Simulation summary

[DFT-r2SCAN] Ag₁₃Ga₂ (P1̄): PDOS(EF) of silver 4d orbitals per eV per atom of Ag = 0.044, PDOS(EF) of gallium 4s orbitals per eV per atom of Ga = 0.099, PDOS(EF) of gallium 4p orbitals per eV per atom of Ga = 0.54
[DFT-r2SCAN] Hf₅Fe₄Ir (P4/mmm): PDOS(EF) of hafnium 5d orbitals per eV per atom of Hf = 0.25, PDOS(EF) of iron 3d orbitals per eV per atom of Fe = 0.30, PDOS(EF) of iridium 5d orbitals per eV per atom of Ir = 0.30
[r2SCAN+rVV10] CaZn₂BiSb (P3m1): PDOS(EF) of calcium 3d orbitals per eV per atom of Ca = 0.004, PDOS(EF) of zinc 3d orbitals per eV per atom of Zn = 0.001, PDOS(EF) of bismuth 6s orbitals per eV per atom of Bi = 0.002, PDOS(EF) of bismuth 6p orbitals per eV per atom of Bi = 0.054, PDOS(EF) of antimony 5s orbitals per eV per atom of Sb = 0.002, PDOS(EF) of antimony 5p orbitals per eV per atom of Sb = 0.032
[DFT-r2SCAN] RbLiAmO3 (Cmcm): PDOS(EF) of americium 6d orbitals per eV per atom of Am = 0.045, PDOS(EF) of americium 5f orbitals per eV per atom of Am = 1.16, PDOS(EF) of oxygen 2p orbitals per eV per atom of O = 0.11
[DFT-r2SCAN] Y₂Ni₃PtGa₂ (P3m1): PDOS(EF) of yttrium 4d orbitals per eV per atom of Y = 0.51, PDOS(EF) of nickel 3d orbitals per eV per atom of Ni = 0.40, PDOS(EF) of platinum 5d orbitals per eV per atom of Pt = 0.18, PDOS(EF) of gallium 4s orbitals per eV per atom of Ga = 0.033, PDOS(EF) of gallium 4p orbitals per eV per atom of Ga = 0.56
[DFT-r2SCAN] CaSc₂GaO (P4/mmm): PDOS(EF) of calcium 3d orbitals per eV per atom of Ca = 0.26, PDOS(EF) of scandium 3d orbitals per eV per atom of Sc = 0.92, PDOS(EF) of gallium 4s orbitals per eV per atom of Ga = 0.003, PDOS(EF) of gallium 4p orbitals per eV per atom of Ga = 0.013, PDOS(EF) of oxygen 2p orbitals per eV per atom of O = 0.020
[r2SCAN+rVV10] CdPdBr₅ (C2/c): PDOS(EF) of cadmium 4d orbitals per eV per atom of Cd = 0.001, PDOS(EF) of palladium 4d orbitals per eV per atom of Pd = 0.20, PDOS(EF) of bromine 4p orbitals per eV per atom of Br = 0.069
[DFT-r2SCAN] Ir₇Pt (Fm3̄m): PDOS(EF) of iridium 5d orbitals per eV per atom of Ir = 0.98, PDOS(EF) of platinum 5d orbitals per eV per atom of Pt = 0.81
[r2SCAN+rVV10] Sn₅Sb₄Te (Immm): PDOS(EF) of tin 5s orbitals per eV per atom of Sn = 0.13, PDOS(EF) of tin 5p orbitals per eV per atom of Sn = 0.24, PDOS(EF) of antimony 5s orbitals per eV per atom of Sb = 0.029, PDOS(EF) of antimony 5p orbitals per eV per atom of Sb = 0.38, PDOS(EF) of tellurium 5s orbitals per eV per atom of Te = 0.018, PDOS(EF) of tellurium 5p orbitals per eV per atom of Te = 0.29
[DFT-r2SCAN] Mg₂Au₆Sn (C2/m): PDOS(EF) of gold 5d orbitals per eV per atom of Au = 0.064, PDOS(EF) of tin 5s orbitals per eV per atom of Sn = 0.083, PDOS(EF) of tin 5p orbitals per eV per atom of Sn = 0.48
[DFT-r2SCAN] Y₃Ru₃Al (Cmcm): PDOS(EF) of yttrium 4d orbitals per eV per atom of Y = 0.42, PDOS(EF) of ruthenium 4d orbitals per eV per atom of Ru = 0.86, PDOS(EF) of aluminum 3p orbitals per eV per atom of Al = 0.18
[DFT-r2SCAN] Sr4PdPt (P4/mmm): PDOS(EF) of strontium 4d orbitals per eV per atom of Sr = 0.14, PDOS(EF) of palladium 4d orbitals per eV per atom of Pd = 0.019, PDOS(EF) of platinum 5d orbitals per eV per atom of Pt = 0.021
[DFT-r2SCAN] YRh₄Ga₂ (Pnma): PDOS(EF) of yttrium 4d orbitals per eV per atom of Y = 0.22, PDOS(EF) of rhodium 4d orbitals per eV per atom of Rh = 0.62, PDOS(EF) of gallium 4s orbitals per eV per atom of Ga = 0.043, PDOS(EF) of gallium 4p orbitals per eV per atom of Ga = 0.20
[DFT-r2SCAN] BaAl2 (Imma): PDOS(EF) of barium 5d orbitals per eV per atom of Ba = 0.094, PDOS(EF) of aluminum 3p orbitals per eV per atom of Al = 0.091
[DFT-r2SCAN] HfTaNb₁₄ (Cmmm): PDOS(EF) of hafnium 5d orbitals per eV per atom of Hf = 1.20, PDOS(EF) of tantalum 5d orbitals per eV per atom of Ta = 1.12, PDOS(EF) of niobium 4d orbitals per eV per atom of Nb = 1.19
[DFT-r2SCAN] NiCuBi (P4/nmm): PDOS(EF) of nickel 3d orbitals per eV per atom of Ni = 0.93, PDOS(EF) of copper 3d orbitals per eV per atom of Cu = 0.12, PDOS(EF) of bismuth 6s orbitals per eV per atom of Bi = 0.037, PDOS(EF) of bismuth 6p orbitals per eV per atom of Bi = 0.51
[DFT-r2SCAN] LaCuAl₃ (I4mm): PDOS(EF) of lanthanum 5d orbitals per eV per atom of La = 0.51, PDOS(EF) of lanthanum 4f orbitals per eV per atom of La = 0.054, PDOS(EF) of copper 3d orbitals per eV per atom of Cu = 0.060, PDOS(EF) of aluminum 3p orbitals per eV per atom of Al = 0.19
[DFT-r2SCAN] Ce₂Al₃Ge₄ (Cmce): PDOS(EF) of cerium 5d orbitals per eV per atom of Ce = 0.40, PDOS(EF) of cerium 4f orbitals per eV per atom of Ce = 0.58, PDOS(EF) of aluminum 3p orbitals per eV per atom of Al = 0.13, PDOS(EF) of germanium 4s orbitals per eV per atom of Ge = 0.034, PDOS(EF) of germanium 4p orbitals per eV per atom of Ge = 0.14
[r2SCAN+rVV10] Star-of-David 1T-tantalum diselenide (P1̄): PDOS(EF) of tantalum 5d orbitals per eV per atom of Ta = 0.38, PDOS(EF) of selenium 4p orbitals per eV per atom of Se = 0.076